Computed values

When P63mc MgTe(10-10) on P42/mnm TiO2(100) is calculated with r2SCAN+rVV10, the W_sep is 0.49 J/m², the shortest interatomic distance across the interface is 1.99 Å and the interfacial dipole is 0.24 eV.

We ran HSE03 on AlN [F-43m] (+1% biaxial strain in the (001) plane) and found that its computed energy gap is 4.20 eV. In the lab, unstrained AlN (zinc blende, F-43m) shows a band gap of 5.34 eV (indirect).

When LaAg2MnCl8 [P-1] is calculated with r2SCAN+U+rVV10, the shortest Mn–Cl distance is 2.29 Å, the shortest Ag–Cl distance is 2.50 Å and the shortest La–Cl distance is 2.76 Å.

We ran r2SCAN+rVV10 on SnGeO3 [R-3] and found that its mean on-site interatomic force constant (IFC) for Sn is 176 N/m, its mean on-site interatomic force constant (IFC) for Ge is 453 N/m and its mean on-site interatomic force constant (IFC) for O is 248 N/m.